tetragonal Y2NiAuAl6 (P4mm, #99) was studied in DFT-r2SCAN, where its calculated E_gap equals 0.00 eV. Within DFT-r2SCAN, Pa2Pt4BeSi3 (P-4m2) is found to have a principal EFG component Vzz at the Be site of -0.25 ×10²¹ V/m², an EFG asymmetry (Be) of 0.00, a magnitude of e²qQ/h at the Be site of 0.316 MHz and a highest Be NQR frequency of 0.158 MHz. Within r²SCAN+U, trigonal ThPu2O6 (P-3m1, #164) is found to have a net magnetic moment μ of 0.00 μB per atom. hexagonal YNiZn4 (P-6m2, #187) was studied in DFT-r2SCAN, where its mean Bader atomic volume of yttrium equals 16.0 Å^3, its mean Bader atomic volume of nickel equals 15.5 Å^3 and its mean Bader atomic volume of zinc equals 15.8 Å^3. O vacancy in Pb3GeO5 (P21) (site 2a at 0.12 0.69 0.89) was studied in r²SCAN with HSE06 band edges, where its (+/2+) charge transition level above the VBM equals 1.66 eV, its (+/2+) charge transition level below the CBM equals 1.65 eV, its (0/+) charge transition level above the VBM equals 1.75 eV, its (0/+) charge transition level below the CBM equals 1.56 eV, its (-/0) charge transition level above the VBM equals 3.14 eV and its (-/0) charge transition level below the CBM equals 0.17 eV. orthorhombic Na3Li3TePo2 (Imm2, #44) (+0.75% uniaxial strain along [001]) was studied in DFT-PBEsol, where its ε(0) equals 9.3. Within r²SCAN+U, perovskite RbMnF3 is found to have a heat of formation of -3.04 eV/atom. The (0001) surface of PtAg (P-6m2) was studied in DFT-r2SCAN, where its specific surface energy equals 1.25 J m⁻². tetragonal CeRhNiSnSb (P4/nmm, #129) was studied in DFT-r2SCAN (remark: doubtful: the cell isn't fully relaxed), where its average volume per atom equals 20.2 Å^3/atom. orthorhombic Ag4Zn8Al (Pmm2, #25) was studied in DFT-r2SCAN, where its wavelength at the reflectance minimum equals 580 nm and its dip reflectance equals 66 %. Within DFT-r2SCAN, rhombohedral Ag6NbF12 (R-3, #148) (remark: metallic, and in good metals electrons carry most of the heat) is found to have a bulk-to-shear modulus ratio of 9.47, a longitudinal sound velocity vL of 3.07 km/s, a shear wave velocity of 0.93 km/s, a Debye sound velocity vD of 1.06 km/s, a Debye characteristic temperature of 126 K and an amorphous limit of the lattice thermal conductivity of 0.44 W/m-K. Within r²SCAN+rVV10, the BaPbO3(121)/KHoS2(10-14) interface is found to have an ideal work of separation of 1.10 J m⁻² and a shortest distance across the interface of 1.63 Å. 121Sb Mössbauer spectroscopy of cubic AlSb was studied in r²SCAN+rVV10, where its δIS (Sb, rel. to InSb) equals 1.46 mm/s and its quadrupole coupling eQV_zz at the Sb site equals 0.00 mm/s. Tl2H2Se (C2/m) was studied in r²SCAN+rVV10, where its electron effective mass at 13° from the a axis equals 0.21 m0, its effective electron mass in the b direction equals 0.41 m0 and its effective mass of electrons at an angle of 13° to the normal of the ab plane equals 0.84 m0. orthorhombic MoCr3 (221) (Cmcm, #63) (no spin) was studied in DFT (LDA), where its work function Φ equals 4.97 eV. F on O's site in Ag2VO2(AsO4) (P-1) (site 2i at 0.17 1.0 0.26) was studied in r²SCAN with HSE06 band edges, where its (-/+) charge transition level above the VBM equals 1.82 eV and its (-/+) charge transition level below the CBM equals 1.09 eV.